DFT results

We ran DFT (r2SCAN) on LiPtF6 (R-3) and found that its unit cell volume (hexagonal axes, Z = 3) is 288.5 Å³.
When CsKNa2Se2 (P4mm) is calculated with PET-OMAD-S+D3(BJ) (machine-learned potential), the unit cell volume is 172.9 Å³, the number of formula units Z is 1 and the volume per atom is 28.82 Å³.
When MgInSiN3 (Cc) is calculated with DFT (r2SCAN), the unit cell volume is 290.0 Å³, the number of atoms in the cell is 24 and the volume per atom is 12.08 Å³.
When CdGa2O4 (cadmium gallium oxide) (P-42m) is calculated with B3LYP, the unit cell volume (7 atoms) is 101.9 Å³.
We ran rVV10 on W2S3Te (P2/m) and found that its unit cell volume is 246.2 Å³ and its number of formula units Z is 2.
When HgCl (mercury monochloride) (I4/mmm) is calculated with DFT (r2SCAN), the unit cell volume (8 atoms) is 225.9 Å³.
We ran PW91 on NaCuCl2 (P4/mmm) and found that its unit cell volume is 78.09 Å³ and its number of atoms in the cell is 4.
When Sn7S2Se2Te3 (C2/m) is calculated with DFT (r2SCAN), the unit cell volume (Z = 2) is 804.7 Å³.
We ran DFT (PBEsol) on Sc6SnGeS4 (C2/m) and found that its unit cell volume is 446.4 Å³ and its number of formula units Z is 2.
When Cs2Na2B10O17 (C2/c) is calculated with DFT (r2SCAN), the unit cell volume (Z = 4) is 1525 Å³ and the volume per atom is 12.30 Å³.
When Sr3Lu2O5Br2 (I4/mmm) is calculated with hybrid DFT (HSE06), the unit cell volume is 464.4 Å³ and the number of formula units Z is 2.
When KLiO (P4/nmm) is calculated with HSE06+D3, the unit cell volume is 71.52 Å³ and the number of formula units Z is 2.
When La3GaHf5Se3S10 (C2/m) is calculated with DFT (r2SCAN), the unit cell volume is 2149 Å³ and the number of formula units Z is 4.
We ran DFT (r2SCAN) on 1T-lithium vanadium disulfide and found that its unit cell volume (Z = 1) is 63.08 Å³ and its volume per atom is 15.77 Å³.
We ran DFT (PBEsol) on YScZr6Cu4 (I4mm) and found that its unit cell volume (Z = 2) is 460.8 Å³.
When MgPt3N3F3 (Pm) is calculated with DFT (PBE), the unit cell volume (Z = 1) is 139.5 Å³ and the volume per atom is 13.95 Å³.